Simulation summary

r2SCAN gives monoclinic Sn3BrF5 in #14 a static dielectric constant of 26.9.

r2SCAN+U predicts that the (0 0 1) surface of low-temperature 4H-MnSrO3 (top layer half a layer of SrO, then O and Mn) has a surface energy of 1.54 J/m².

r2SCAN gives monoclinic PuLiRbO3 in #11 an electron mass (along b) of 5.5 m_e and an electron mass (at 12° from [101]) of 48 m_e.

r2SCAN gives trigonal SnInNi4Ba2 in #164 an electrons per atom (filled shells, Ba 5p) of 6.0, a band centre from the Fermi level (filled shells, Ba 5p) of -13.95 eV, an electrons per atom (filled shells, Ni 3d) of 9.0, a band centre from the Fermi level (filled shells, Ni 3d) of -1.56 eV, an electrons per atom (filled shells, In 5s) of 1.4 and a band centre from the Fermi level (filled shells, In 5s) of -6.17 eV.

r2SCAN+rVV10 predicts that tetragonal Li2Sr2STeF2 in #99 has a density of 4.110 g/cm³, a mean distance to the nearest neighbour of 2.514 Å, a lattice constant a of 4.135 Å and a mean distance from the Sr site to its 4 nearest neighbours of 2.480 Å.

r2SCAN + SOC predicts that trigonal Zn2Ba2O2TeSe in #156 has a undoped Seebeck coefficient with scattering by density of states (600 K) of -622 μV/K and a undoped Seebeck coefficient with scattering by density of states (900 K) of -455 μV/K.

r2SCAN+rVV10 predicts that orthorhombic U2Cs2Te5 in #64 has a site moments (U) of 2.29 μB.

r2SCAN+rVV10 gives orthorhombic In4SeS3 in #31 a hole density of states mass of 2.2 m_e, an effective density of valence states at 300 K of 8e+19 per cm³ and a distance to the next valence band of 0.00 eV.

LDA predicts that tetragonal ZnRh2Pd in #119 has a volume of 13.3 Å³ per atom.

r2SCAN gives rhombohedral Sn4MgSe5 in #166 (-1% biaxial strain in the (0001) plane) (remark: without LO-TO splitting) a highest zone-center phonon of 237 cm⁻¹.

r2SCAN predicts that AgZnPO4 in P21/c (at 300 K) has a lattice thermal conductivity in 100 nm grains of 0.76 W/(m K) and an isochoric heat capacity of 2.10 MJ/(m³ K).

mBEEF gives orthorhombic CuIrRuNb in #47 (remark: doubtful: it includes the strain energy of another functional's geometry) a formation energy of -0.25 eV per atom.

HSE06 + SOC gives electrons in rhombohedral HgMg4S5 in #160 a Seebeck coefficient at 300 K (doping 1e+18 per cm³) of -335 μV/K, a Seebeck coefficient at 300 K (doping 1e+19 per cm³) of -155 μV/K and a Seebeck coefficient at 300 K (doping 1e+20 per cm³) of -40 μV/K.

r2SCAN+rVV10 predicts that orthorhombic SnInBr2Cl in #44 has a field gradient Vzz (Br) of -13.8 ×10²¹ V/m², a field gradient's asymmetry (Br) of 0.55, a quadrupole coupling size (Br) of 103 MHz, a highest NQR line (Br) of 54.0 MHz, a field gradient Vzz (Cl) of -12.1 ×10²¹ V/m² and a field gradient's asymmetry (Cl) of 0.74.

r2SCAN predicts that orthorhombic BiNiAs in #31 has a computed band gap of 0.00 eV.

r2SCAN shifted to the HSE06 gap gives monoclinic Ra2BiCmO6 in #12 a refractive index at long wavelengths of 2.23, an electronic permittivity of 4.96, a refractive index at 589 nm of 2.42, a birefringence at long wavelengths of 0.015, a birefringence at 589 nm of 0.012 and an onset of direct absorption at 1 per μm of 2.47 eV.